DFT results

Within Boltzmann equation in r2SCAN, Sc4C3 (#220) is found to have a ratio of maximum to minimum directional lattice thermal conductivity at room temperature from the Boltzmann transport equation with the r2SCAN functional of 1.00, a lattice contribution to the thermal conductivity along the least conducting axis at room temperature, calculated by solving the BTE with the r²SCAN functional of 10.55 W/mK, an average frequency-normalised phonon broadening at room temperature at the r2SCAN level of 1.0 % and a directionally averaged lattice thermal conductivity κL at room temperature from the r2SCAN phonon BTE of 10.55 W/mK.
In the lab, ZnSiAs2 (I-42d) shows a thermal conductivity of 14 W/(m K) (298 K). chalcopyrite ZnSiAs2 (#122) was studied in Boltzmann equation in r2SCAN, where its ratio of maximum to minimum directional lattice thermal conductivity at room temperature from the Boltzmann transport equation with the r2SCAN functional equals 1.08, its lattice contribution to the thermal conductivity along the least conducting axis at room temperature, calculated by solving the BTE with the r²SCAN functional equals 20.80 W/mK, its average frequency-normalised phonon broadening at room temperature at the r2SCAN level equals 0.5 % and its directionally averaged lattice thermal conductivity κL at room temperature from the r2SCAN phonon BTE equals 21.98 W/mK.